First-principles data

| Compound | Space group | System | Theory | Remark | Result |
|---|---|---|---|---|---|
| Ba2TmInSe5 | Cmc21 | - | r2SCAN+rVV10 | - | elastic modulus c11 90.9 GPa; elastic modulus c12 23.3 GPa; elastic modulus c13 32.5 GPa; elastic modulus c22 55.9 GPa; elastic modulus c23 28.4 GPa; elastic modulus c33 63.2 GPa |
| AuW₄Ta₅ | #123 | - | DFT-r2SCAN | - | 450 nm reflectance 48 %; 550 nm reflectance 53 %; 633 nm reflectance 58 %; 650 nm reflectance 59 % |
| AlP0.8125Sb0.1875/AlP on GaP(001) | - | - | HSE06+SOC | - | ΔE_c (AlP relative to AlP₀.₈₁₂₅Sb₀.₁₈₇₅) 0.0140 eV; ΔE_v (AlP₀.₈₁₂₅Sb₀.₁₈₇₅ relative to AlP) 0.946 eV; calculated energy gap of AlP₀.₈₁₂₅Sb₀.₁₈₇₅ 1.24 eV; calculated energy gap of AlP 2.20 eV |
| Cu₃Se₂Cl₂ | #10 | - | DFT-r2SCAN | - | enthalpy of formation -0.41 eV/atom |
| Pd₃MnO₈ | #166 | at 600 K | DFT-r2SCAN | - | median MFP of heat-carrying phonons 67 nm; median group velocity of heat-carrying phonons 3.2 km s⁻¹; median lifetime of heat-carrying phonons 21 ps |
| CoGdB₄ | #55 | - | DFT-r2SCAN | - | largest spin magnetic moment in an atom-centered sphere 6.92 Bohr magnetons; altermagnetic stabilisation energy, min E_other − min E_AM -21 meV per magnetic atom |
| AuSc₃C₂ | #194 | - | DFT-r2SCAN | - | elastic modulus c11 213 GPa; elastic modulus c12 75.1 GPa; elastic modulus c13 65.2 GPa; elastic modulus c33 185 GPa; elastic modulus c44 48.8 GPa |
| Cd₄MgSe₂Te₃ | #119 | - | SevenNet-0 (machine-learned potential) | without LO-TO splitting | highest-frequency Γ mode without LO–TO splitting 243 cm⁻¹ |
| RaPbBr4 | P4/mmm | - | DFT-HSE06 | - | calculated band gap 3.50 eV |
| Y₂Cs₃Br₉ | #167 | at 300 K | r2SCAN+rVV10 | - | κ_lat 0.31 W/m·K; lattice thermal conductivity κ_l in the absence of isotopic disorder 0.32 W/m·K; lattice thermal conductivity at a grain size of 100 nm 0.30 W/m·K; lattice thermal diffusivity 0.28 mm²/s; volumetric specific heat at constant volume 1.12 MJ/(m³ K); anharmonic phonon line width in % of frequency (heat-capacity-weighted average) 6.0 |
| BaScO(AsO4) | C2/c | - | DFT-r2SCAN | - | enthalpy of formation -2.73 eV/atom |
| SnLa₂Br₈ | #12 | - | r2SCAN+rVV10 | - | electron effective mass 2.70 m_e |
| ZrRh4Zn2Si | P4/mmm | - | DFT-r2SCAN | - | K_0 210 GPa |
| Fe₄BaO₇ | #176 | - | DFT-HSE06 | - | magnitude of the largest Fe magnetic moment within atomic spheres 4.00 Bohr magnetons |
| La3YO6 | R-3 | F on O's site, site 18f at 0.03 0.21 0.41 | r2SCAN with HSE06 band edges | - | number of unpaired electrons in the +1 charge state 0.00; number of unpaired electrons in the 0 charge state 1 |
| ZrNpLi₂O₆ | #146 | - | DFT-r2SCAN | - | m_e* (DOS) 8.2 m_e; 300 K effective density of conduction-band states N_C 5.9e+20 per cm³; gap to the next-higher conduction band in the same spin channel 0.00 eV; DOS effective mass m*_DOS (holes) 32 m_e; effective DOS N_v (T = 300 K) 4.6e+21 per cm³; energy separation to the next valence band of the same spin 0.57 eV |
| Ca3GdTi4O12 | Pm | - | r2SCAN+U | - | average Ca Bader charge 1.60 e; average Gd Bader charge 2.15 e; average Ti Bader charge 2.30 e; average O Bader charge -1.35 e |
| TlTbP2Se6 | P21 | - | r2SCAN and r2SCAN+rVV10 | signs depend on the cell's orientation | Pockels tensor component r22 (electronic part) -2.85 pm/V; Pockels tensor component r61 (electronic part) -0.27 pm/V; Pockels tensor component r43 (electronic part) -0.78 pm/V; Pockels tensor component r12 (electronic part) -0.27 pm/V; Pockels tensor component r63 (electronic part) 0.15 pm/V; Pockels tensor component r32 (electronic part) -0.76 pm/V |
| Ti₄SiP | #124 | - | DFT-r2SCAN | - | worst-axis ρ_0λ 32.7 ×10⁻¹⁶ Ω m² |
| Ni₉Fe₂Ta | #123 | - | DFT-r2SCAN | - | shear modulus G 109 GPa; elastic modulus 280 GPa; Poisson ratio 0.29; theoretical density 10.1 g/cm3; bulk modulus 221 GPa; universal anisotropic index 0.62 |
| Zr₂Hf₃SSe₉ | #156 | - | r2SCANh | - | calculated minimum direct band gap 1.925 eV |
| Cu3Al2O6 | C2/m | - | r2SCAN+U | - | theoretical density 5.35 g/cm3 |
| C₆H₁₁N₃O₃ | #4 | - | r2SCAN+rVV10 | - | convex hull distance ΔE_hull 164 meV per atom; atomization energy per atom 4.52 eV/atom; theoretical density 1.41 g/cm3 |
| LaIrPtGa5 | Imm2 | - | DFT-r2SCAN | - | La-site V_zz 14.9 ×10²¹ V/m²; electric field gradient asymmetry η at the lanthanum nucleus 0.21; La quadrupolar coupling constant C_Q (absolute value) 74.4 MHz; highest La NQR frequency 15.9 MHz |
| AlRu₅Zr₄ | #123 | - | DFT-r2SCAN | - | shear modulus G 92.5 GPa; elastic modulus 240 GPa; Poisson ratio 0.30; theoretical density 9.00 g/cm3; bulk modulus 195 GPa; universal anisotropic index 0.43 |
| K2Sb4O11 | C2/m | - | DFT-r2SCAN | - | convex hull distance ΔE_hull 0.0 meV per atom; atomization energy per atom 4.20 eV/atom; theoretical density 4.65 g/cm3; formation energy with SOC -1.657 eV/atom |
| Rb₂Ga₂O₉P₂ | #2 | - | DFT-r2SCAN | - | V/N 15.7 A^3/atom |
| YCo2P2 | Fmmm | - | DFT (LDA) | - | electronic density of states near the Fermi level (within about 0.4 eV) 0.643 states/eV per atom; DOS spin polarization near E_F -1.62 %; maximum local spin moment 0.499 Bohr magnetons |
| MoCu₂Te₄ | #121 | no spin | r2SCAN+rVV10 | - | calculated direct band gap 0.66 eV |
| HfSeTe | I212121 | - | DFT-r2SCAN | - | V/N 37.6 A^3/atom |
| LuSeO₃F | #14 | - | r2SCAN+SOC | - | r2SCAN-calculated gap including spin-orbit effects 4.80 eV |
| tetragonal mercuric iodide (001) with a rhombohedral antimony (0001) overlayer | - | - | r2SCAN+rVV10 with HSE06 band edges | this method failed a lab check: a barrier's change between two metals on one substrate | n-type Schottky barrier 0.104 eV; p-type Schottky barrier 1.67 eV |